{"compound": "triclinic InI2Br", "space_group": "#2", "method": "r2SCAN+rVV10", "distance to the convex hull [meV/atom]": 3, "cohesive energy Ec [eV/atom]": 2.50, "D_calc [g/cc]": 5.08, "formation energy per atom including spin-orbit coupling [eV/atom]": -0.735}
{"compound": "tetragonal BaZnSn3", "space_group": "#107", "method": "r²SCAN", "intraband plasma frequency [eV]": 5.74, "RMS Fermi velocity [×10⁵ m/s]": 10.5, "ρ0 × λ [×10⁻¹⁶ Ω m²]": 16.8, "minimum plasma frequency [eV]": 2.10, "maximum plasma energy ħω_p [eV]": 6.88, "resistivity scaling figure of merit ρλ for the best axis [×10⁻¹⁶ Ω m²]": 12.0}
{"compound": "orthorhombic Y3AlPo6", "space_group": "#36", "system": "temperature: 300", "method": "r²SCAN", "lattice contribution to the thermal conductivity at 300 K, maximized over direction (Boltzmann equation, r2SCAN functional) [W m⁻¹ K⁻¹]": 1.19, "isotropic average of the lattice thermal conductivity tensor at 300 K without isotopic disorder (phonon Boltzmann equation, r2SCAN meta-GGA) [W m⁻¹ K⁻¹]": 1.09, "four-phonon scattering rate of heat-carrying phonons normalized to their total rate at 300 K (Boltzmann equation, r2SCAN functional) [%]": 6.9, "phonon MFP at 50% of cumulative κL at 300 K from the Boltzmann transport equation with r2SCAN [nm]": 39.0, "κ_lat along the a axis at 300 K from the phonon Boltzmann equation in r2SCAN [W m⁻¹ K⁻¹]": 1.19, "b-axis lattice thermal conductivity at 300 K from the Boltzmann transport equation with r2SCAN [W m⁻¹ K⁻¹]": 0.91}
{"compound": "tetragonal Al3P2As", "space_group": "#115", "method": "SCAN+rVV10", "CBM effective mass [m0]": 0.30}
{"compound": "rhombohedral Cu2MoBr6", "space_group": "#148", "system": "+1.2% equibiaxial strain in (0001)", "method": "HSE06+D3(BJ)", "cell volume per atom [Å3/atom]": 25}
{"compound": "tetragonal Ni2Rh3Ir", "space_group": "#123", "method": "r²SCAN", "Ni 3d orbital occupancy per atom": 8.7, "normalized first moment of the occupied Ni 3d projected density of states about EF [eV]": -2.26, "Rh 4d orbital occupancy per atom": 8.2, "normalized first moment of the occupied Rh 4d projected density of states about EF [eV]": -3.09, "Ir 5d orbital occupancy per atom": 7.8, "normalized first moment of the occupied Ir 5d projected density of states about EF [eV]": -3.95}
{"compound": "triclinic MgHgP2O7", "space_group": "#2", "method": "r2SCAN shifted to the HSE06 gap", "direct-transition absorption onset at α = 1 × 10⁴ cm⁻¹ [eV]": 4.63, "computed onset–gap separation (E_onset − E_gap) [eV]": 0.72, "direct-transition absorption onset at α = 10 × 10⁴ cm⁻¹ [eV]": 5.50, "589 nm absorption coefficient due to k-conserving transitions [per μm]": 0.00, "ideal solar cell efficiency for a 0.5 μm thick absorber with direct absorption only [%]": 0.0}
{"compound": "trigonal LaYRh2Ga2", "space_group": "#164", "method": "r²SCAN", "volume-specific absorption cross-section σ_abs/V of a small sphere in H₂O (400–700 nm) [μm²/μm³]": 19, "volume-specific absorption cross-section σ_abs/V of a small sphere in H₂O (700–1350 nm) [μm²/μm³]": 5.6}
{"compound": "Li2SrZn2Si2", "space_group": "R-3m", "method": "PBEsol", "compression modulus [GPa]": 49}
{"compound": "GdAc5O8", "space_group": "P3m1", "method": "HSE06", "computed bandgap energy [eV]": 0.7}
{"compound": "rhombohedral ordered Mg0.5Zn0.5Se", "space_group": "#160", "system": "lithium incorporated on the magnesium sublattice (LiMg), growth conditions giving the lowest defect formation energy", "method": "r2SCAN+rVV10 with HSE06 band edges", "remark": "further charges may be stable", "formation energy (charge 0, Fermi level at VBM) [eV]": 0.97, "formation energy (charge -1, Fermi level at VBM) [eV]": 1.61}
{"compound": "rhombohedral trithorium tetranitride (Th3N4)", "space_group": "#166", "system": "positive charge carriers (holes)", "method": "HSE06+SOC", "thermopower S with 1e+18 carriers/cm³ at 600 K [μV K⁻¹]": 686, "thermopower S with 1e+19 carriers/cm³ at 600 K [μV K⁻¹]": 488, "thermopower S with 1e+20 carriers/cm³ at 600 K [μV K⁻¹]": 290, "thermopower S with 1e+21 carriers/cm³ at 600 K [μV K⁻¹]": 99}
{"compound": "MgGeN2", "space_group": "Cm", "system": "at 300 K", "method": "r²SCAN", "cubic anharmonicity of the forces at classical thermal amplitudes as a percentage of the harmonic term": 14, "percentage of the inverse lifetime of heat-carrying phonons due to four-phonon collisions": 2, "percent of lattice heat conduction due to interband phonon tunneling": 0.00}
{"compound": "monoclinic BaAgTaSe4", "space_group": "#11", "method": "HSE06", "computed minimum vertical gap between the valence and conduction bands [eV]": 2.46, "computed band gap in the presence of spin-orbit coupling [eV]": 2.35, "computed SOC-corrected minimum direct gap [eV]": 2.41}
{"compound": "La on Si(111)", "method": "r²SCAN", "areal energy density of the interface [J/m^2]": -2.55}
{"compound": "InGaAl4P6", "space_group": "P3m1", "system": "-1% biaxial strain in the (0001) plane", "method": "r²SCAN", "lowest zone-center optical phonon frequency (negative if imaginary) [cm-1]": 48.09, "⟨ε∞⟩": 7.955, "long-wavelength refractive index n∞ averaged over polarisation directions": 2.821}
{"compound": "trigonal ordered In0.75Al0.25Sb", "space_group": "#156", "method": "LDA", "remark": "doubtful: the gap is so narrow that the bands may be crossed or inverted", "computed lowest direct bandgap [eV]": 0.067}
{"compound": "trigonal MgBe2Te2Se", "space_group": "#156", "system": "hydrogen interstitial (H_{i})", "method": "the study of a defect (r2SCAN+rVV10, against HSE06's band edges)", "defect formation enthalpy at mid-gap EF under the growth conditions most favourable to the defect [eV]": 0.98}
{"compound": "rhombohedral hafnium nitride iodide (HfNI)", "space_group": "#166", "method": "r2SCAN+rVV10", "electron affinity (EA) of a single layer [eV]": 4.06, "layer height h from lowest to highest nucleus [Å]": 6.92, "single-layer strain on separation from the parent crystal [%]": 0.0, "basal spacing of the crystal [Å]": 10.49, "d_min (interlayer, atom to atom) [Å]": 4.16}
{"compound": "Al2AsP", "space_group": "P-4m2", "system": "Al vacancy", "method": "HSE06", "triple acceptor level (2-/3-) above Ev [eV]": 1.82, "triple acceptor level (2-/3-) below Ec [eV]": 0.10}
{"compound": "orthorhombic Sc6Pd5 (011)", "space_group": "#71", "method": "r²SCAN", "work function [eV]": 3.2}
{"compound": "tetragonal LiVN2", "space_group": "#122", "method": "r²SCAN", "formation energy from the elements [eV/atom]": -1.0}
{"compound": "tetragonal calcium selenogallate (CaGa2Se4)", "space_group": "#97", "system": "gallium vacancy defect (VGa), growth conditions giving the lowest defect formation energy", "method": "r2SCAN+rVV10 with HSE06 band edges", "E_form (EF at midgap) [eV]": 1.52}
{"compound": "trigonal ordered Cd0.75Zn0.25Se0.25Te0.75", "space_group": "#156", "method": "r²SCAN", "Debye temperature from elastic constants [K]": 178.3}